yttrium iridium silicide Y$_{2}$IrSi in Amm2 / LDA / unit cell volume (Z = 2) 165.5 Å³ / volume per atom 20.68 Å³
intermetallic Gd$_{3}$Zn$_{6}$Ga$_{2}$ in I4mm / PBE+U / conventional cell volume 856.7 Å³ / number of atoms in the cell 44
Ag2 Pb1 Se2 Si1 Te2 in C2 / r2SCAN / volume of the conventional unit cell (16 atoms) 454.7 Å³ / volume per atom 28.42 Å³
lithium gallate in Cmmm / PBE / cell volume V 185.3 Å³ / number of formula units Z 4
strontium bismuth antimonide Sr$_{4}$BiSb in I4mm / LDA / unit cell volume 427.7 Å³ / number of atoms in the cell 12
gold palladium antimonide Au$_{3}$PdSb in P2/m / PBEsol / unit cell volume (Z = 2) 190.4 Å³
ordered In$_{0.25}$Ga$_{0.75}$As in Pmm2 / PET-OMAD-S (machine-learned potential) / unit-cell volume 192.2 Å³ / number of atoms in the cell 8
Cu4FeSi2S7 in C2 / MACE-MPA-0 (machine-learned potential) (remark: not the ground state) / volume of the conventional unit cell 505.9 Å³ / number of atoms in the cell 28
Cu1 Mn3 Ni2 O24 P6 in P1 / r2SCAN+U / cell volume V (36 atoms) 413.3 Å³
lithium hafnium oxide Li$_{4}$HfO$_{4}$ in Cmcm / HSE06 / unit cell volume 380.2 Å³ / number of atoms in the cell 36
SrMgSe2 in R-3m / PBEsol / cell volume V (hexagonal axes) 296.6 Å³ / number of atoms in the cell 12
titanium zirconium tungsten nitride TiZrWN$_{3}$ in P-6 / MACE-MPA-0 (machine-learned potential) / cell volume (Z = 1) 62.87 Å³
intermetallic MnPtCuAl in F-43m / SevenNet-0 (machine-learned potential) / unit cell volume 223.5 Å³ / number of atoms in the cell 16 / volume per atom 13.97 Å³
Al2 Ga2 N3 P1 in Fmm2 / PBE / cell volume V 422.8 Å³ / number of atoms in the cell 32
Ge1 Mg2 O6 Si1 in P2$_{1}$/c / r2SCAN+rVV10 / unit cell volume 171.7 Å³ / number of formula units Z 2
hafnium carbide Hf$_{4}$C$_{3}$ in R-3m / r2SCAN / cell volume (hexagonal axes) 298.6 Å³ / number of formula units Z 3
A15 V$_{3}$Al / rVV10 / cell volume 111.6 Å³ / number of atoms in the cell 8
intermetallic Ca$_{2}$Zn$_{4}$AlSn$_{3}$ in C222 / HSE06 / unit-cell volume 450.5 Å³ / number of formula units Z 2
intermetallic Ti$_{2}$MnRu$_{3}$ in P4/mmm / PET-OMat-S (machine-learned potential) / volume of the conventional unit cell 85.65 Å³ / number of formula units Z 1
potassium tetrafluoromanganate(II) in Fmmm / MACE-MPA-0+D3(BJ) (machine-learned potential) / unit cell volume (Z = 4) 478.1 Å³ / volume per atom 17.07 Å³
O8 Sb6 Te1 in R-3 / HSE06 / unit cell volume (hexagonal axes, 45 atoms) 896.9 Å³ / volume per atom 19.93 Å³
intermetallic Fe$_{3}$CoMn$_{2}$ in C2/m / MEAM (force field) / volume of the unit cell 141.6 Å³ / number of atoms in the cell 12 / volume per atom 11.80 Å³
Y2Rh2PbSi in Imma / r2SCAN+SOC / unit cell volume 505.1 Å³ / number of atoms in the cell 24
copper beryllium gallium selenide CuBe$_{2}$GaSe$_{4}$ in I-4 / r2SCAN / volume of the conventional unit cell (16 atoms) 309.1 Å³
Se1 Te3 Zn4 in P-43m / r2SCAN / unit-cell volume 216.5 Å³ / number of formula units Z 1
silver iridium tungsten oxide Ag$_{2}$IrWO$_{6}$ in P-1 / r2SCAN / unit-cell volume 1160 Å³ / number of formula units Z 8
Al1 As2 Ga5 P4 in Cm / MACE-MPA-0 (machine-learned potential) / unit cell volume (24 atoms) 520.8 Å³ / volume per atom 21.70 Å³
Ag2Hf2O5 in P4/mmm / LDA / unit cell volume (9 atoms) 121.7 Å³
intermetallic ZrRuGa in P-62m / r2SCAN / unit cell volume 148.1 Å³ / number of atoms in the cell 9
intermetallic MoPt$_{4}$ in I4/m / mBEEF / unit cell volume 146.1 Å³ / number of atoms in the cell 10
CmNiPb in Pnma / r2SCAN / cell volume (12 atoms) 262.4 Å³
Gd2NiCuIn in Amm2 / r2SCAN / conventional cell volume 212.6 Å³ / number of atoms in the cell 10